Simulation summary

According to DFT-r2SCAN, CrFePt₂ (space group #119) has an absorption of a small sphere in water (400 to 700 nm) of 11 μm²/μm³ and an absorption of a small sphere in water (700 to 1350 nm) of 3.3 μm²/μm³.

At the DFT-r2SCAN level, Ca2MoO5 (space group C2) shows an energy above hull of 71 meV/atom, a cohesive energy of 5.80 eV/atom and a density of 3.54 g/cm³.

At the DFT-r2SCAN level, Sc3Mg4Al (space group Immm) shows a magnetic moment of 0.0 μB per atom.

According to HSE06 + SOC, electrons in CaAgBi (space group #186) has a highest power factor over relaxation time (300 K) of 18 ×10¹⁰ W/(m K² s), a highest power factor over relaxation time (600 K) of 58 ×10¹⁰ W/(m K² s) and a highest power factor over relaxation time (900 K) of 100 ×10¹⁰ W/(m K² s).

At the r2SCAN+rVV10 level, C₁₆H₁₇NO (space group #4) shows a distance to the next valence band of 0.14 eV.

According to WC, the (110) facet of AuInSb (space group #216) (slab thickness = 7.1 Å) has a surface energy of 0.5 J/m².

At the r2SCAN+rVV10 shifted to the HSE06 gap level, Rb₃Tm₂PuS₆ (space group #12) (remark: 4f levels left out) shows a computed onset above band gap of 0.47 eV, an onset of direct absorption at 10 per μm of 4.60 eV, a direct absorption at 589 nm of 0.00 per μm and an efficiency of an ideal solar cell 0.5 μm thick by direct absorption of 3.2 %.

At the r2SCAN+rVV10 with HSE06 band edges level, P63/mmc Ti3AlC2(0001) on R-3 MgTiO3(01-12) (remark: this method failed a lab check: a barrier's change between two metals on one substrate) shows an electron barrier of 0.654 eV and a hole barrier of 4.61 eV.

According to DFT-r2SCAN, CsYHgSe₃ (space group #63) has a computed least direct gap of 1.85 eV. Experimentally, it has a band gap of 2.54 eV (orthorhombic, single crystal, (001) face, measured on (001) crystal face).

According to r2SCAN+U, BaCrF₄ (space group #140) has a site moments (Cr) of 3.04 μB.

According to r2SCAN+rVV10, YBiO₂Br₂ (space group #99) has an electrons per atom (filled shells, O 2p) of 4.9, a band centre from the valence band top (filled shells, O 2p) of -2.58 eV, an electrons per atom (filled shells, Br 4p) of 5.4 and a band centre from the valence band top (filled shells, Br 4p) of -1.56 eV.

At the DFT-PBEsol level, Si₃P₄ (space group #176) shows a volume of 21 Å³ per atom.

At the r2SCAN with HSE06 band edges level, C on the O site (C_O) in CsTa₃O₆(SeO₃)₂ (space group #164) (Wyckoff position 6i (0.49, 0.51, 0.82), at the chemical potential limit that most favours the defect) (remark: further charges may be stable) shows a formation energy with Fermi level at valence band top (charge +4) of -7.22 eV, a formation energy with Fermi level at valence band top (charge +3) of -4.20 eV, a formation energy with Fermi level at valence band top (charge +2) of -2.11 eV, a formation energy with Fermi level at valence band top (charge -1) of 8.53 eV and a formation energy with Fermi level at valence band top (charge -2) of 10.95 eV.

According to DFT-HSE06, Be on the In site complexed with Mg on the In site (Be_In–Mg_In) in InP (remark: shallow levels aren't counted) has a highest stable charge of 0 e and a lowest stable charge of -2 e.

At the DFT-r2SCAN level, Rh₂Pt₈Sn (space group #12) shows a magnetic moment of 0.3 μB per atom.

At the DFT-r2SCAN level, HfTi2Zn3 (space group P-3m1) shows a shear modulus of 54.7 GPa, a Young's modulus of 143 GPa, a Poisson ratio of 0.31, a density of 8.10 g/cm³, a hydrostatic bulk modulus of 124 GPa and a universal anisotropy index of 3.2.

According to r2SCAN + SOC, electrons in BaAgScS₃ (space group #11) (remark: The undoped crystal's own electrons and holes change the coefficient by 10 μV/K or more up to 10¹⁸ per cm³ at 900 K, and the second set's often at heavier doping and lower temperature too. Those values hang on the gap, and on giving electrons and holes the same relaxation time. r2SCAN usually makes a gap too narrow. HSE06 gives these bands a gap of 1.66 eV) has a Seebeck coefficient at 300 K (doping 1e+18 per cm³) of -454 μV/K, a Seebeck coefficient at 300 K (doping 1e+19 per cm³) of -261 μV/K, a Seebeck coefficient at 300 K (doping 1e+20 per cm³) of -100 μV/K and a Seebeck coefficient at 300 K (doping 1e+21 per cm³) of -22 μV/K.

According to r2SCAN+rVV10, Sm₈Bi₃O₉ (space group #119) (remark: 4f moments left out) has a magnetic moment of 0.0 μB per atom.

At the DFT-r2SCAN level, the (111) facet of Ni₂TiIn (space group #225) (terminated by a half layer of Ni, with In beneath) shows a work function of 4.0 eV.

At the DFT-r2SCAN level, Sc₂NiAl (space group #25) shows a plasma frequency of 3.53 eV, a rms Fermi velocity of 4.48 ×10⁵ m/s, a resistivity times mean free path of 18.3 ×10⁻¹⁶ Ω m², a lowest plasma frequency of 2.16 eV, a highest plasma frequency of 4.69 eV and a resistivity times mean free path along best axis of 11.0 ×10⁻¹⁶ Ω m².

According to DFT-r2SCAN, BaCaAgZn (space group #38) has a quadrupole coupling size (Ca) of 1.35 MHz, a highest NQR line (Ca) of 0.274 MHz, a field gradient Vzz (Ag) of -6.56 ×10²¹ V/m², a field gradient's asymmetry (Ag) of 0.07, a field gradient Vzz (Zn) of 3.50 ×10²¹ V/m² and a field gradient's asymmetry (Zn) of 0.15.

According to DFT-HSE06, the (101̄2) facet of Cs₆K₃AlSb₄ (space group #194) (terminated by a half layer of Cs, with Sb, 2 K, Cs, 2 Cs, K, Al, 2 Cs, 2 Sb and 2 Sb beneath, from the bulk band edges) has a surface ionization energy of 2.4 eV.

At the DFT-r2SCAN level, BaAg₂SnF₈ (space group #10) shows an elastic constant (C44) of 9.5 GPa, an elastic constant (C55) of 11.4 GPa, an elastic constant (C66) of 10.7 GPa, an elastic constant (C15) of -9.6 GPa, an elastic constant (C25) of -5.9 GPa and an elastic constant (C35) of -12.6 GPa.

At the DFT-PBEsol level, Ru5Al6 (space group Immm) shows a bulk modulus of 184 GPa.